Simulation summary

1. CuYbSb (P6_3/mmc): r²SCAN avg. Bader vol. (Yb) 17.1 Å³, avg. Bader vol. (Cu) 17.7 Å³, avg. Bader vol. (Sb) 32.1 Å³
2. UCaNa2O4 (P2/m): r2SCAN+U avg. Bader vol. (Na) 8.7 Å³, avg. Bader vol. (Ca) 11.8 Å³, avg. Bader vol. (U) 17.3 Å³, avg. Bader vol. (O) 17.0 Å³
3. C11H9F3RuS (P-1): r2SCAN+rVV10 avg. Bader vol. (Ru) 17.7 Å³, avg. Bader vol. (C) 9.9 Å³, avg. Bader vol. (H) 6.4 Å³, avg. Bader vol. (S) 27.7 Å³, avg. Bader vol. (F) 16.0 Å³
4. V12Ge3As (Pmmm): r²SCAN avg. Bader vol. (V) 11.6 Å³, avg. Bader vol. (Ge) 18.1 Å³, avg. Bader vol. (As) 18.6 Å³
5. pyrite-type copper ditelluride: r²SCAN avg. Bader vol. (Cu) 13.9 Å³, avg. Bader vol. (Te) 29.6 Å³
6. BiPt9Sc2 (P4/mmm): r²SCAN avg. Bader vol. (Sc) 9.1 Å³, avg. Bader vol. (Pt) 18.0 Å³, avg. Bader vol. (Bi) 16.6 Å³
7. AgCu2MgSc4 (R-3m): r²SCAN avg. Bader vol. (Sc) 13.0 Å³, avg. Bader vol. (Mg) 9.9 Å³, avg. Bader vol. (Cu) 31.1 Å³, avg. Bader vol. (Ag) 28.8 Å³
8. Mn6OF11 (Cm): r2SCAN+U avg. Bader vol. (Mn) 9.8 Å³, avg. Bader vol. (O) 15.0 Å³, avg. Bader vol. (F) 14.2 Å³
9. SnPdCuS4 (Imma): r²SCAN avg. Bader vol. (Cu) 14.3 Å³, avg. Bader vol. (Pd) 14.7 Å³, avg. Bader vol. (Sn) 14.4 Å³, avg. Bader vol. (S) 22.6 Å³
10. MgPd4Zn2Sn (P4/mmm): r²SCAN avg. Bader vol. (Mg) 5.4 Å³, avg. Bader vol. (Pd) 19.2 Å³, avg. Bader vol. (Zn) 12.4 Å³, avg. Bader vol. (Sn) 15.9 Å³
11. pentlandite-type Co9Se8: r²SCAN avg. Bader vol. (Co) 11.9 Å³, avg. Bader vol. (Se) 21.9 Å³
12. ZrPd6Cu5 (Cmmm): r²SCAN avg. Bader vol. (Zr) 12.0 Å³, avg. Bader vol. (Pd) 16.4 Å³, avg. Bader vol. (Cu) 11.6 Å³